1. Ba2ScNbO6 (space group P4/mmm): MACE-MPA-0 (machine-learned potential) cell volume (10 atoms) 145.7 Å³, volume per atom 14.57 Å³
2. Cu4SiGeTe6 (space group Cm, #8): r2SCAN cell volume 634.3 Å³, number of formula units Z 2, volume per atom 26.43 Å³
3. Cu2MnZrS4 (copper manganese zirconium sulfide) (space group Fmm2, #42): BEEF-vdW cell volume (32 atoms) 671.7 Å³
4. ordered ZnTe0.25Se0.75 (space group P-43m, #215): r2SCAN cell volume 193.2 Å³, number of atoms in the cell 8
5. Th2Se5 (thorium selenide) (space group Pbcn, #60): r2SCAN cell volume (28 atoms) 691.6 Å³
6. Sc2TiN3 (space group Immm): r2SCAN cell volume 127.6 Å³, number of atoms in the cell 12
7. rock-salt AgF (space group Fm-3m, #225): PBE cell volume 126.1 Å³, number of atoms in the cell 8, volume per atom 15.76 Å³
8. Zr4C3N (space group Cmmm, #65): LDA cell volume (16 atoms) 197.4 Å³, volume per atom 12.33 Å³
9. Ir2CuZn (space group P4mm): OFR2 cell volume 53.33 Å³, number of formula units Z 1
10. Cd2SSe (space group P4/mmm, #123): PBEsol cell volume 84.32 Å³, number of formula units Z 1
11. InTe (space group P63/mmc): r2SCAN cell volume 299.7 Å³, number of atoms in the cell 8
12. intermetallic Mn3Co3Ga2 (space group Pmmm, #47): r2SCAN cell volume (Z = 1) 101.8 Å³